GGA-PBEsol run on Ca2ScSbO6 [P4/mmm, No. 123] finished: unit cell volume (Z = 1) = 127.3 Å³, volume per atom = 12.73 Å³
LDA run on Ge5C3 [Cm, No. 8] finished: unit cell volume (16 atoms) = 220.8 Å³, volume per atom = 13.80 Å³
r²SCAN run on AgHg3Si2OF13 [R3m, No. 160] finished: unit cell volume (hexagonal axes, Z = 3) = 739.2 Å³
r²SCAN run on MgCd5S6 [P31m, No. 157] finished: unit cell volume = 299.4 Å³, number of formula units Z = 1
r²SCAN+rVV10 run on Cs3Ca2SnCl9 [P-3m1] finished: unit cell volume = 479.8 Å³, number of formula units Z = 1
r²SCAN run on DyRh4In3 [P4/mmm, No. 123] finished: unit cell volume = 137.1 Å³, number of atoms in the cell = 8
r²SCAN run on Ta6Ni16Ge7 [Fm-3m, No. 225] finished: unit cell volume = 1453 Å³, number of atoms in the cell = 116
rVV10 run on Sn3WSSe7 [Pm, No. 6] finished: unit cell volume = 311.3 Å³, number of formula units Z = 1, volume per atom = 25.94 Å³
PET-OMat-S (machine-learned potential) run on CdHgSe2 [P3m1, No. 156] finished: unit cell volume = 121.5 Å³, number of formula units Z = 1
r²SCAN run on GaAlSb2 [P-4m2] finished: unit cell volume (4 atoms) = 116.6 Å³
r²SCAN run on MgPtAu4Sc2O8 [C2/m, No. 12] finished: unit cell volume (Z = 2) = 425.6 Å³, volume per atom = 13.30 Å³
GFN1-xTB (tight binding) run on ruthenia [I4_1/amd, No. 141] finished: unit cell volume (Z = 4) = 146.2 Å³